Simulation summary

1. La2(C3H2O6)3·6H2O (R32): r2SCAN+rVV10 E_form -1.4 eV/atom
2. Al₂ZnBa₂ (Immm, no. 71): r2SCAN meta-GGA unscreened plasma energy of the conduction electrons 3.06 eV, minimum unscreened ħω_p over polarizations 1.11 eV, ħω of the lowest plasmon 9.46 eV, solar absorptance of an opaque sample 51 %, light transmittance τv of a 10 nm layer 36 %, hyperbolic bandwidth 0.23 eV
3. La2SiTe (R-3m): r2SCAN+rVV10 imaginary part of the interband dielectric function at 0.5 eV 18, imaginary part of the interband dielectric function at 0.75 eV 14, imaginary part of the interband dielectric function at 1 eV 13, imaginary part of the interband dielectric function at 1.25 eV 13, imaginary part of the interband dielectric function at 1.5 eV 11, imaginary part of the interband dielectric function at 2 eV 6.7
4. Bi₃O₃S (R3̄, no. 148): r2SCAN meta-GGA Bader volume averaged over Bi sites 23.9 Å³, Bader volume averaged over O sites 13.9 Å³, Bader volume averaged over S sites 27.7 Å³